silver indium sulfide (AgInS2) (space group R-3m), point defect S_i, in the growth that favours it most by r²SCAN with HSE06 band edges (remark: further charges may be stable) → formation energy at the VBM for charge state 0 0.82 eV
sinoite (disilicon dinitride oxide), point defect F_N, in the growth that favours it most by r²SCAN with HSE06 band edges → formation energy at the VBM for charge state +2 -1.53 eV, formation energy at the VBM for charge state +1 1.28 eV, formation energy at the VBM for charge state 0 3.83 eV, formation energy at the VBM for charge state -1 8.26 eV, formation energy at the VBM for charge state -2 13.00 eV, formation energy at the VBM for charge state -3 20.34 eV
tetragonal double perovskite Sr2GaSbO6, point defect Mg_Ga, in the growth that favours it most by r²SCAN with HSE06 band edges (remark: further charges may be stable) → formation energy at the VBM for charge state +1 1.15 eV, formation energy at the VBM for charge state -1 1.62 eV
As2Se2S (space group C2/m), point defect F_Se, site 4i at 0.48 0 0.72, in the growth that favours it most by r²SCAN+rVV10 with HSE06 band edges → formation energy at the VBM for charge state +1 0.22 eV, formation energy at the VBM for charge state 0 1.02 eV, formation energy at the VBM for charge state -1 1.44 eV
La3Au3Bi4 (space group I-43d), point defect Mg_La, in the growth that favours it most by r²SCAN+rVV10 with HSE06 band edges → formation energy at the VBM for charge state 0 1.43 eV, formation energy at the VBM for charge state -1 1.44 eV
Y3CuSiS7 (space group P6_3), point defect Cu_Si, in the growth that favours it most by r²SCAN with HSE06 band edges → formation energy at the VBM for charge state 0 2.00 eV, formation energy at the VBM for charge state -2 3.80 eV, formation energy at the VBM for charge state -3 5.44 eV
Sr6Al7O16F (space group I-42d), point defect Vac_O, site 16e at 0.07 0.19 0.31, in the growth that favours it most by r²SCAN with HSE06 band edges (remark: further charges may be stable) → formation energy at the VBM for charge state +2 -7.86 eV, formation energy at the VBM for charge state +1 -3.02 eV, formation energy at the VBM for charge state 0 1.07 eV
delafossite AgRhO2 (space group R-3m), Rh vacancy, in the growth that favours it most by r²SCAN with HSE06 band edges → formation energy at the VBM for charge state -3 6.90 eV
hafnium silicate (HfSiO4) (space group I4_1/amd), point defect N_O, in the growth that favours it most by r²SCAN with HSE06 band edges → formation energy at the VBM for charge state +2 0.26 eV, formation energy at the VBM for charge state +1 1.21 eV, formation energy at the VBM for charge state 0 2.33 eV, formation energy at the VBM for charge state -1 4.94 eV
indium monoxide (InO) (space group I4/mmm), point defect C_O, in the growth that favours it most by r²SCAN with HSE06 band edges → formation energy at the VBM for charge state +4 2.28 eV, formation energy at the VBM for charge state +3 2.22 eV, formation energy at the VBM for charge state +2 2.27 eV, formation energy at the VBM for charge state +1 3.79 eV
AgVO3·H2O (space group Pnma), point defect N_O, site 4c at 0.12 0.25 0.95, in the growth that favours it most by r²SCAN+rVV10 with HSE06 band edges → formation energy at the VBM for charge state 0 3.63 eV, formation energy at the VBM for charge state -1 5.10 eV
CdZnTe2 (space group Cm), Te on Cd's site, site 2a at 0 0 0, in the growth that favours it most by r²SCAN+rVV10 with HSE06 band edges (remark: further charges may be stable) → formation energy at the VBM for charge state +2 0.94 eV, formation energy at the VBM for charge state +1 1.01 eV, formation energy at the VBM for charge state 0 1.34 eV, formation energy at the VBM for charge state -1 2.67 eV, formation energy at the VBM for charge state -2 3.88 eV